{"compound": "ScTaO4", "space_group": "P2/c", "system": "at 10 GPa", "method": "RPBE", "remark": "doubtful: it includes the strain energy of another functional's geometry", "ΔH relative to P-4m2 [meV atom⁻¹]": -107.3}